Simulation summary

With r2SCAN meta-GGA, we obtain for NiPt$_{5}$ (space group P$\bar{6}$2m, no. 189) a Ni 3d contribution to N(E$_{F}$) in states per eV per Ni atom of 1.29 and a Pt 5d contribution to N(E$_{F}$) in states per eV per Pt atom of 1.00.
With r2SCAN meta-GGA, we obtain for La$_{8}$CoSn$_{2}$ (space group C2/m, no. 12) a La 5d contribution to N(E$_{F}$) in states per eV per La atom of 0.79, a La 4f contribution to N(E$_{F}$) in states per eV per La atom of 0.094, a Co 3d contribution to N(E$_{F}$) in states per eV per Co atom of 0.52, a Sn 5s contribution to N(E$_{F}$) in states per eV per Sn atom of 0.020 and a Sn 5p contribution to N(E$_{F}$) in states per eV per Sn atom of 0.16.